Compound; Space group; Functional; E(VB) − E(VB−1) [eV]
KSnSe₃; P1̄; r²SCAN+rVV10; 0.50
FrSn₂Cl₅; I4/mcm; r²SCAN+rVV10; 0.00
AgInSiSe₄; I4̄; r²SCAN+rVV10; 0.14
C₁₄H₃₀N₂O₁₄; P1̄; r²SCAN+rVV10; 0.04
In2GaI3; Immm; r²SCAN+rVV10; 0.83
Rb5HCl4; Immm; r²SCAN+rVV10; 2.26
K₅AuO₂Se; P4/mmm; r²SCAN+rVV10; 0.00
CaRhIO₆; P3̄1c; r²SCAN; 0.00
ZnIn2Se4; P-42m; r²SCAN+rVV10; 0.00
Rb₂SnSi₃O₉; P6₃/m; r²SCAN; 0.00
Cs₂NdHoO₄; P3̄m1; r²SCAN; 0.00
TlCaErBr₆; P3̄1c; r²SCAN+rVV10; 0.39
Y₅Si₃N₉; Cmce; r²SCAN; 0.00
SrCaHfSnO₆; F4̄3m; r²SCAN; 0.00
NaLiGe₂Cl₆; R3; r²SCAN+rVV10; 0.56
La2MgPtO6; P21/c; r²SCAN; 0.00
CsSmSe₂; R3̄m; r²SCAN+rVV10; 0.00
C₁₄H₁₄O₂Se₂; P1̄; r²SCAN+rVV10; 0.14
Rb₂LiAuH₄; Fddd; r²SCAN; 0.08
CsLiF2; C2/c; r²SCAN; 0.00
silica; Ima2; r²SCAN; 0.00
AsSeI; P2₁/c; r²SCAN+rVV10; 0.15
C21H16N2; P-1; r²SCAN+rVV10; 0.18
Rb2Sc2In2O7; P-31m; r²SCAN; 0.00
Ba₃In₂O₄S₂; I4/mmm; r²SCAN; 0.00
Lu₃BiO₃; C2/m; r²SCAN; 0.13
Rb3Ac2InO6; C2/m; r²SCAN; 0.02
K4P21I; Cmcm; r²SCAN+rVV10; 0.03
TlSbCl₆; C2/c; r²SCAN+rVV10; 0.00
C₁₀H₈Cu₃I₃N₂S; P1̄; r²SCAN+rVV10; 0.01
PbSe2; Pnnm; r²SCAN+rVV10; 0.75
CsBiO₂; C2/c; r²SCAN; 0.56